Calculated properties

Crystal & Method & Remark & Result \\
\hline
monolayer α-In2Se3 (tetrahedral In down) on NbSe2 & r2SCAN+rVV10 & - & work of separation without relaxation 0.252 J/m2; sheet-to-surface distance 3.399 Å; work function Φ of the contact 5.785 eV; change in E$_{vac}$ after adding the 2D layer 0.856 eV \\
1L-phosphorene/NbSe$_2$ & r2SCAN+rVV10 & - & work of separation without relaxation 0.324 J/m2; sheet-to-surface distance 3.38 Å; work function Φ of the contact 5.76 eV; change in E$_{vac}$ after adding the 2D layer -0.499 eV \\
monolayer PdS2 on TaN(110) & r2SCAN+rVV10 & the sheet didn't stay whole & work of separation without relaxation 3.309 J/m2; sheet-to-surface distance 2.277 Å; work function Φ of the contact 4.355 eV; change in E$_{vac}$ after adding the 2D layer 0.831 eV \\
1L-MoTe$_2$/Sn (100) & r2SCAN+rVV10 & - & work of separation without relaxation 0.408 J/m2; sheet-to-surface distance 3.463 Å; work function Φ of the contact 4.136 eV \\
1L-α-In$_2$Se$_3$ (tetrahedral In down)/TiS$_2$ & r2SCAN+rVV10 & - & work of separation without relaxation 0.244 J/m2; sheet-to-surface distance 3.32 Å; work function Φ of the contact 5.92 eV; change in E$_{vac}$ after adding the 2D layer 0.729 eV \\
1L-WSSe (Se side down)/Ir (110) & r2SCAN+rVV10 & - & work of separation without relaxation 1.70 J/m2; sheet-to-surface distance 2.32 Å; work function Φ of the contact 4.85 eV \\
monolayer WSSe (Se side down) on Mo(111) & r2SCAN+rVV10 & - & work of separation without relaxation 1.10 J/m2; sheet-to-surface distance 2.29 Å; work function Φ of the contact 4.08 eV; change in E$_{vac}$ after adding the 2D layer 0.645 eV \\
1L-Sb$_2$Te$_3$/NbS$_2$ & r2SCAN+rVV10 & - & work of separation without relaxation 0.348 J/m2; sheet-to-surface distance 3.207 Å; work function Φ of the contact 6.287 eV; change in E$_{vac}$ after adding the 2D layer -1.263 eV \\
1L-antimonene/Al (100) & r2SCAN+rVV10 & - & work of separation without relaxation 0.550 J/m2; sheet-to-surface distance 2.648 Å; work function Φ of the contact 4.448 eV \\
monolayer ZrS3 on Bi(01-12) & r2SCAN+rVV10 & - & work of separation without relaxation 0.338 J/m2; work function Φ of the contact 4.184 eV \\
1L-SnSe/RhTe$_2$ & r2SCAN+rVV10 & - & work of separation without relaxation 0.422 J/m2; sheet-to-surface distance 3.177 Å; work function Φ of the contact 5.187 eV; change in E$_{vac}$ after adding the 2D layer -0.529 eV \\
1L-SnSe$_2$/Ru (0001) & r2SCAN+rVV10 & the sheet didn't stay whole & work of separation without relaxation 5.51 J/m2; sheet-to-surface distance 1.89 Å; work function Φ of the contact 5.11 eV; change in E$_{vac}$ after adding the 2D layer 0.223 eV \\
1L-h-BN/NiSi$_2$ (111) & r2SCAN+rVV10 & - & work of separation without relaxation 0.297 J/m2; sheet-to-surface distance 3.399 Å; work function Φ of the contact 4.638 eV; change in E$_{vac}$ after adding the 2D layer -0.470 eV \\
monolayer PdS2 on Nb(110) & r2SCAN+rVV10 & the sheet didn't stay whole & work of separation without relaxation 5.851 J/m2; sheet-to-surface distance 1.809 Å; work function Φ of the contact 4.748 eV; change in E$_{vac}$ after adding the 2D layer 0.730 eV \\
monolayer MoS2 on Pd(110) & r2SCAN+rVV10 & - & work of separation without relaxation 1.64 J/m2; sheet-to-surface distance 2.15 Å; work function Φ of the contact 4.80 eV \\
1L-WSe$_2$/TiC (100) & r2SCAN+rVV10 & - & work of separation without relaxation 0.426 J/m2; sheet-to-surface distance 3.272 Å; work function Φ of the contact 4.630 eV; change in E$_{vac}$ after adding the 2D layer -0.153 eV \\
monolayer GeSe on IrTe2 & r2SCAN+rVV10 & - & work of separation without relaxation 0.397 J/m2; sheet-to-surface distance 3.25 Å; work function Φ of the contact 5.07 eV; change in E$_{vac}$ after adding the 2D layer -0.203 eV \\
1L-PbI$_2$/ZrTe$_2$ & r2SCAN+rVV10 & - & work of separation without relaxation 0.182 J/m2; sheet-to-surface distance 3.69 Å; work function Φ of the contact 5.03 eV; change in E$_{vac}$ after adding the 2D layer -0.0954 eV \\
monolayer BiOBr on Ag(111) & r2SCAN+rVV10 & - & work of separation without relaxation 0.407 J/m2; sheet-to-surface distance 2.97 Å; work function Φ of the contact 4.57 eV; change in E$_{vac}$ after adding the 2D layer -0.192 eV \\
1L-MoSSe (S side down)/TiN (100) & r2SCAN+rVV10 & - & work of separation without relaxation 0.789 J/m2; sheet-to-surface distance 2.89 Å; work function Φ of the contact 2.87 eV; change in E$_{vac}$ after adding the 2D layer 0.975 eV \\
1L-h-BN/ZrC (100) & r2SCAN+rVV10 & - & work of separation without relaxation 0.390 J/m2; sheet-to-surface distance 3.418 Å; work function Φ of the contact 3.882 eV; change in E$_{vac}$ after adding the 2D layer -0.478 eV \\
monolayer MoSSe (S side down) on Ru(10-11) & r2SCAN+rVV10 & - & work of separation without relaxation 1.995 J/m2; sheet-to-surface distance 1.957 Å; work function Φ of the contact 5.002 eV; change in E$_{vac}$ after adding the 2D layer -0.660 eV \\